DFT results

r²SCAN predicts that Li2CuSn2 (P-3m1) has a redness a* less yellowness b* of 17.